DFT results

YCmCl6 in C2 by r2SCAN+rVV10 => monolayer EA 4.01 eV, net moment μ_net of the free-standing layer 7 μB per formula unit, single-layer thickness (outermost atoms, center to center) 2.99 Å, repeat distance per layer in the bulk 5.88 Å, minimum interlayer atom–atom distance 3.65 Å
Bi2PbSe4 in No. 166 by r2SCAN+rVV10 => monolayer EA 4.97 eV, single-layer thickness (outermost atoms, center to center) 10.60 Å, single-layer strain on separation from the parent crystal -0.3 %, repeat distance per layer in the bulk 13.33 Å, minimum interlayer atom–atom distance 3.67 Å
PbTiO3 in P21/m by r2SCAN+rVV10 => monolayer EA 2.07 eV, single-layer thickness (outermost atoms, center to center) 4.43 Å, repeat distance per layer in the bulk 6.30 Å, minimum interlayer atom–atom distance 3.30 Å